SrCo2B2 (space group I4/mmm) by r²SCAN → bulk modulus B 110 GPa
Mn3CrO8 (space group R-3m) by r2SCAN+U+rVV10 → Mn 3d orbital occupancy per atom 4.8, Mn 3d-band center vs. VBM (occupied states) -4.18 eV, Cr 3d orbital occupancy per atom 3.9, Cr 3d-band center vs. VBM (occupied states) -3.09 eV, O 2p orbital occupancy per atom 4.8, O 2p-band center vs. VBM (occupied states) -3.20 eV
C12H14I6N2 (space group P-1) by r2SCAN+rVV10 → I 5p orbital occupancy per atom 5.2, I 5p-band center vs. VBM (occupied states) -1.42 eV
Sn3Ge2 (space group P-3) by r²SCAN → formation energy ΔEcp relative to the most competing phases 47 meV per atom, cohesive energy per atom 3.46 eV per atom, D(EF) 0.17 per eV per atom
SrMgRh (space group Pnma) by r²SCAN → PDOS(EF) of strontium 4d orbitals per eV per atom of Sr 0.43, PDOS(EF) of rhodium 4d orbitals per eV per atom of Rh 0.36
Zn2VO4 (space group Imma) by PBEsol+DMFT → long-time d-shell moment in the paramagnet (maximum over sites) 0.996 μ_B, largest equal-time local magnetic moment of any d shell 1.544 μ_B
a-Zr33.33O66.67, As_Zr defect, mean across sites by HSE (remark: this method failed its lab check; a learned potential made the glass) → effective Hubbard correlation energy U of the defect in the 0 charge state -1.43 eV
MgFeGa4 (space group Pmma) by r²SCAN → Fe 3d orbital occupancy per atom 7.0, normalized first moment of the occupied Fe 3d projected density of states about EF -2.06 eV, Ga 4s orbital occupancy per atom 1.2, normalized first moment of the occupied Ga 4s projected density of states about EF -6.38 eV, Ga 4p orbital occupancy per atom 2.3, normalized first moment of the occupied Ga 4p projected density of states about EF -3.90 eV